Computed values

Zr2TiSe6 [C2/m], electrons by HSE06+SOC -> thermopower at 600 K for a doping level of 1e+18 cm⁻³ -173 μV/K, thermopower at 600 K for a doping level of 1e+19 cm⁻³ -459 μV/K, thermopower at 600 K for a doping level of 1e+20 cm⁻³ -282 μV/K, thermopower at 600 K for a doping level of 1e+21 cm⁻³ -116 μV/K
Hg$_2$Cr$_2$O$_8$·H$_2$O [C2/c], conduction electrons by r2SCAN+SOC -> thermopower at 600 K for a doping level of 1e+18 cm⁻³ -769 μV/K, thermopower at 600 K for a doping level of 1e+19 cm⁻³ -570 μV/K, thermopower at 600 K for a doping level of 1e+20 cm⁻³ -372 μV/K, thermopower at 600 K for a doping level of 1e+21 cm⁻³ -171 μV/K
AlZnSbTe [R3m], mobile holes (h⁺) by r2SCAN+SOC -> thermopower at 600 K for a doping level of 1e+18 cm⁻³ 526 μV/K, thermopower at 600 K for a doping level of 1e+19 cm⁻³ 333 μV/K, thermopower at 600 K for a doping level of 1e+20 cm⁻³ 163 μV/K, thermopower at 600 K for a doping level of 1e+21 cm⁻³ 56 μV/K
In$_5$As$_3$S$_3$ [Pmm2], conduction electrons by r2SCAN+SOC (remark: The undoped crystal's own electrons and holes change the coefficient by 10 μV/K or more up to 10¹⁸ per cm³ at 900 K, and the second set's often at heavier doping and lower temperature too. Those values hang on the gap, and on giving electrons and holes the same relaxation time. r2SCAN usually makes a gap too narrow. HSE06 gives these bands a gap of 0.98 eV) -> thermopower at 600 K for a doping level of 1e+18 cm⁻³ -310 μV/K, thermopower at 600 K for a doping level of 1e+19 cm⁻³ -138 μV/K, thermopower at 600 K for a doping level of 1e+20 cm⁻³ -47 μV/K
Ruddlesden–Popper Hf$_2$Ba$_3$S$_7$ [I4/mmm], conduction electrons by r2SCAN+SOC (remark: The undoped crystal's own electrons and holes change the coefficient by 10 μV/K or more up to 10¹⁸ per cm³ at 900 K, and the second set's often at heavier doping and lower temperature too. Those values hang on the gap, and on giving electrons and holes the same relaxation time. r2SCAN usually makes a gap too narrow. HSE06 gives these bands a gap of 1.49 eV) -> thermopower at 600 K for a doping level of 1e+18 cm⁻³ -505 μV/K, thermopower at 600 K for a doping level of 1e+19 cm⁻³ -309 μV/K, thermopower at 600 K for a doping level of 1e+20 cm⁻³ -130 μV/K
Ga$_2$GeSe [I$\bar{4}$2d], mobile holes (h⁺) by r2SCAN+SOC (remark: The undoped crystal's own electrons and holes change the coefficient by 10 μV/K or more up to 10¹⁸ per cm³ at 900 K, and the second set's often at heavier doping and lower temperature too. Those values hang on the gap, and on giving electrons and holes the same relaxation time. r2SCAN usually makes a gap too narrow. HSE06 gives these bands a gap of 1.14 eV) -> thermopower at 600 K for a doping level of 1e+18 cm⁻³ 636 μV/K, thermopower at 600 K for a doping level of 1e+19 cm⁻³ 440 μV/K, thermopower at 600 K for a doping level of 1e+20 cm⁻³ 254 μV/K, thermopower at 600 K for a doping level of 1e+21 cm⁻³ 106 μV/K
SnSrO$_3$ [R$\bar{3}$c], mobile holes (h⁺) by HSE06+SOC -> thermopower at 600 K for a doping level of 1e+18 cm⁻³ 778 μV/K, thermopower at 600 K for a doping level of 1e+19 cm⁻³ 580 μV/K, thermopower at 600 K for a doping level of 1e+20 cm⁻³ 383 μV/K, thermopower at 600 K for a doping level of 1e+21 cm⁻³ 195 μV/K
VLiK$_2$O$_4$ [C2/m], mobile holes (h⁺) by HSE06+SOC (remark: The holes are so heavy that they may hop rather than move in bands, which the calculation assumes) -> thermopower at 600 K for a doping level of 1e+18 cm⁻³ 857 μV/K, thermopower at 600 K for a doping level of 1e+19 cm⁻³ 658 μV/K, thermopower at 600 K for a doping level of 1e+20 cm⁻³ 461 μV/K, thermopower at 600 K for a doping level of 1e+21 cm⁻³ 268 μV/K
claudetite (As$_2$O$_3$) [P2$_1$/c], mobile holes (h⁺) by r2SCAN+SOC -> thermopower at 600 K for a doping level of 1e+18 cm⁻³ 766 μV/K, thermopower at 600 K for a doping level of 1e+19 cm⁻³ 567 μV/K, thermopower at 600 K for a doping level of 1e+20 cm⁻³ 370 μV/K, thermopower at 600 K for a doping level of 1e+21 cm⁻³ 180 μV/K
ScNH$_3$Br$_3$ [P$\bar{1}$], conduction electrons by HSE06+SOC -> thermopower at 600 K for a doping level of 1e+18 cm⁻³ -745 μV/K, thermopower at 600 K for a doping level of 1e+19 cm⁻³ -546 μV/K, thermopower at 600 K for a doping level of 1e+20 cm⁻³ -348 μV/K, thermopower at 600 K for a doping level of 1e+21 cm⁻³ -150 μV/K
Sr2ZrGeO6 [Fm-3m], electrons by r2SCAN+SOC -> thermopower at 600 K for a doping level of 1e+18 cm⁻³ -695 μV/K, thermopower at 600 K for a doping level of 1e+19 cm⁻³ -497 μV/K, thermopower at 600 K for a doping level of 1e+20 cm⁻³ -303 μV/K, thermopower at 600 K for a doping level of 1e+21 cm⁻³ -137 μV/K
Al2TeS2 [I41md], electrons by HSE06+SOC -> thermopower at 600 K for a doping level of 1e+18 cm⁻³ -624 μV/K, thermopower at 600 K for a doping level of 1e+19 cm⁻³ -429 μV/K, thermopower at 600 K for a doping level of 1e+20 cm⁻³ -256 μV/K, thermopower at 600 K for a doping level of 1e+21 cm⁻³ -108 μV/K